{"formula": "cubic perovskite CsMgCl3", "xc": "MS-PBEl", "cell volume [Å³]": 137.8, "number of formula units Z": 1}
{"formula": "Hf2SiN", "sg": "P63/mmc", "xc": "HSE12s", "cell volume [Å³]": 117.9, "number of formula units Z": 2}
{"formula": "ordered ZnS0.5Te0.5", "sg": "P-4m2, tetragonal", "xc": "DFT-PBEsol", "cell volume (4 atoms) [Å³]": 93.35}
{"formula": "orthorhombic SiSe2", "xc": "rev-vdW-DF2", "cell volume (12 atoms) [Å³]": 331.7}
{"formula": "Ba2PtAg", "sg": "P21/m", "xc": "DFT (r2SCAN)", "cell volume (8 atoms) [Å³]": 262.3, "volume per atom [Å³]": 32.79}
{"formula": "Ca2PtH4", "sg": "I4/mmm, tetragonal", "xc": "DFT (r2SCAN)", "cell volume (Z = 2) [Å³]": 169.3}
{"formula": "SiS2", "sg": "Pna21, orthorhombic", "xc": "rev-vdW-DF2", "cell volume [Å³]": 256.6, "number of atoms in the cell": 12, "volume per atom [Å³]": 21.38}
{"formula": "Rb2SbBrCl4", "sg": "I4mm, tetragonal", "xc": "r2SCAN+rVV10", "cell volume (16 atoms) [Å³]": 515.4, "volume per atom [Å³]": 32.21}